Simulation summary

Compound  Space group  Case  measured  Method  Result
Ba2Gd2O5  P4mm, #99  -  -  r2SCAN  Bader volume averaged over Ba sites 25.9 Å3; Bader volume averaged over Gd sites 16.4 Å3; Bader volume averaged over O sites 17.2 Å3
Pb2VO2(SeO3)2Cl  P21  -  -  r2SCAN  elastic stiffness constant C11 56.5 GPa; elastic stiffness constant C12 31.2 GPa; elastic stiffness constant C13 25.5 GPa; elastic stiffness constant C22 109 GPa; elastic stiffness constant C23 22.3 GPa; elastic stiffness constant C33 71.6 GPa
TiVC (100)  I-4m2, #119  4.1 Å thick film  -  HSE06  computed band gap 0.17 eV
EuZnCl4  I41/a  -  -  HSE06  computed minimum direct band gap 3.36 eV
SrCa2O3  P-3m1, #164  -  -  r2SCAN shifted to the HSE06 gap  refractive index n (λ → ∞) 1.82; high-frequency relative permittivity 3.33; optical constant n at 589 nm 1.85; optical anisotropy Δn in the long-wavelength limit 0.000; 589 nm birefringence 0.001; reciprocal dispersive power 40
Sr2LaNi4Ga2  C2/m, #12  -  -  r2SCAN  electron occupation of the 4s subshell per gallium atom 1.4; DOS-weighted average of E − E_F over occupied Ga 4s states -6.81 eV; electron occupation of the 4p subshell per gallium atom 2.7; DOS-weighted average of E − E_F over occupied Ga 4p states -2.57 eV
YTh2N2  P-3m1, #164  -  -  r2SCAN  average volume per atom 19.9 Å^3/atom
Ag2Al2SnS6  C2/m, #12  119Sn Mössbauer spectrum  -  r2SCAN  Sn isomer shift relative to CaSnO3 or SnO2 1.09 mm/s; Mössbauer quadrupole splitting of tin 0.43 mm/s; zz component of the Sn electric-field-gradient tensor in its principal axis system -5.11 ×10²¹ V/m²; asymmetry parameter η of the Sn EFG tensor 0.26
ordered In0.5Ga0.25Al0.25S  I-4, #82  -  -  SCAN  computed band gap 1.97 eV
Tl5FeBr8  I-4, #82  -  -  r2SCAN+U+rVV10  formation energy from the elements -0.75 eV per atom
SnP2O6  C2/c, #15  -  SnP2O6 (amorphous): density 3.38 g/cm³ (296 K)  r2SCAN  energy above the ground-state hull 69 meV atom⁻¹; E_coh 5.08 eV per atom; density ρ 3.11 g/cm3; heat of formation with spin-orbit effects included -2.063 eV per atom
AgTe3 (100)  Im-3m, #229  -  -  r2SCAN  E_ad of H using r²SCAN 0.72 eV